Computed values

Compound & Method & Remark & Calculated slab bandgap [eV] \\
\hline
amorphous SiO₂/largely crystalline HfO₂ with a layer of Y-La oxide containing 75% Y and 25% La & r²SCAN with HSE06's opening & a learned potential made the glass & 4.962 \\